Simulation summary

- Ca-Mg-Zn compound Ca2Mg2Zn15 (R-3m): r2SCAN (remark: metallic, and in good metals electrons carry most of the heat) B/G ratio 1.66, longitudinal elastic wave velocity (v_l) 4.70 km/s, transverse speed of sound 2.71 km/s, Debye sound velocity v_D 3.01 km/s, Debye characteristic temperature 353 K, minimum lattice thermal conductivity 0.87 W/m·K
- Ba5Ga3Al2Sn (P-6m2): r2SCAN (remark: metallic, and in good metals electrons carry most of the heat) B/G ratio 1.48, longitudinal elastic wave velocity (v_l) 3.40 km/s, transverse speed of sound 2.03 km/s, Debye sound velocity v_D 2.25 km/s, Debye characteristic temperature 209 K, minimum lattice thermal conductivity 0.41 W/m·K
- In3Se2S2 (C2/m): r2SCAN+rVV10 (remark: metallic, and in good metals electrons carry most of the heat) B/G ratio 2.70, longitudinal elastic wave velocity (v_l) 3.55 km/s, transverse speed of sound 1.77 km/s, Debye sound velocity v_D 1.98 km/s, Debye characteristic temperature 195 K, minimum lattice thermal conductivity 0.43 W/m·K
- Ba2HfO4 (I4/mmm): r2SCAN B/G ratio 1.92, longitudinal elastic wave velocity (v_l) 5.26 km/s, transverse speed of sound 2.91 km/s, Debye sound velocity v_D 3.24 km/s, Debye characteristic temperature 378 K, minimum lattice thermal conductivity 0.94 W/m·K
- lead phosphide (PbP7) (P21/c): r2SCAN B/G ratio 1.44, longitudinal elastic wave velocity (v_l) 4.06 km/s, transverse speed of sound 2.44 km/s, Debye sound velocity v_D 2.70 km/s, Debye characteristic temperature 284 K, minimum lattice thermal conductivity 0.62 W/m·K
- Ag-Ga compound Ag3Ga4 (P-1): r2SCAN (remark: metallic, and in good metals electrons carry most of the heat) B/G ratio 3.47, longitudinal elastic wave velocity (v_l) 3.53 km/s, transverse speed of sound 1.61 km/s, Debye sound velocity v_D 1.82 km/s, Debye characteristic temperature 208 K, minimum lattice thermal conductivity 0.56 W/m·K
- C4H4ILiO5 (P21/c): r2SCAN+rVV10 B/G ratio 2.79, longitudinal elastic wave velocity (v_l) 3.34 km/s, transverse speed of sound 1.65 km/s, Debye sound velocity v_D 1.85 km/s, Debye characteristic temperature 240 K, minimum lattice thermal conductivity 0.70 W/m·K
- bismuth aluminum bromide (BiAlBr6) (P-1): r2SCAN+rVV10 B/G ratio 1.98, longitudinal elastic wave velocity (v_l) 2.18 km/s, transverse speed of sound 1.20 km/s, Debye sound velocity v_D 1.33 km/s, Debye characteristic temperature 124 K, minimum lattice thermal conductivity 0.25 W/m·K
- orthorhombic BaSiO3: r2SCAN B/G ratio 1.94, longitudinal elastic wave velocity (v_l) 4.83 km/s, transverse speed of sound 2.67 km/s, Debye sound velocity v_D 2.97 km/s, Debye characteristic temperature 351 K, minimum lattice thermal conductivity 0.89 W/m·K
- rhodium chromium germanide (Rh2CrGe) (I4/mmm): r2SCAN (remark: metallic, and in good metals electrons carry most of the heat) B/G ratio 2.18, longitudinal elastic wave velocity (v_l) 5.83 km/s, transverse speed of sound 3.11 km/s, Debye sound velocity v_D 3.47 km/s, Debye characteristic temperature 433 K, minimum lattice thermal conductivity 1.2 W/m·K
- KZn(HPO4)(H2PO4)·H2O (P-1): r2SCAN B/G ratio 2.32, longitudinal elastic wave velocity (v_l) 4.19 km/s, transverse speed of sound 2.19 km/s, Debye sound velocity v_D 2.45 km/s, Debye characteristic temperature 326 K, minimum lattice thermal conductivity 0.95 W/m·K
- C7H5CuN5O3 (P-1): r2SCAN+rVV10 B/G ratio 2.19, longitudinal elastic wave velocity (v_l) 3.87 km/s, transverse speed of sound 2.06 km/s, Debye sound velocity v_D 2.30 km/s, Debye characteristic temperature 315 K, minimum lattice thermal conductivity 0.94 W/m·K